DFT results

SnO (Pmn2₁) by rev-vdW-DF2 => conventional cell volume (Z = 2) 76.17 Å³
Re₂NiZn₂TeO₁₄ (P3̄1c) by HSEsol => conventional cell volume (Z = 2) 510.0 Å³, volume per atom 12.75 Å³
Ti₂Zr₃Zn (P4/mmm) by DFT (PBEsol) => conventional cell volume (6 atoms) 114.1 Å³
HgAgPO₄ (Fdd2) by r2SCAN meta-GGA => conventional cell volume (Z = 8) 767.2 Å³
PtSrAs (P6̄m2) by DFT (PBEsol) => conventional cell volume 69.25 Å³, number of formula units Z 1
CuBiOSe (P4/nmm) by r2SCAN meta-GGA => conventional cell volume (8 atoms) 138.6 Å³, volume per atom 17.32 Å³
TiBi₂CaO₆ (R3) by rev-vdW-DF2+U => conventional cell volume (hexagonal axes, 30 atoms) 424.4 Å³
SnTl₂TeSe₅ (Cmc2₁) by r2SCAN+rVV10 => conventional cell volume 1043 Å³, number of formula units Z 4, volume per atom 28.97 Å³
Ag3AsSe3 (R3c) by PET-OMat-S+D3(BJ) (machine-learned potential) (remark: doubtful: it relaxed to a cell whose proportions differ from the given one's by over 8%) => conventional cell volume (hexagonal axes, 42 atoms) 929.7 Å³
CuPt₃ (I4/mmm) by MACE-MPA-0 (machine-learned potential) => conventional cell volume 117.7 Å³, number of atoms in the cell 8, volume per atom 14.71 Å³
FeV₃N (Cmcm) by DFT (PBEsol) => conventional cell volume (Z = 4) 214.6 Å³
Ni₄GeSi (P4/mmm) by DFT (PBEsol) => conventional cell volume 75.40 Å³, number of formula units Z 1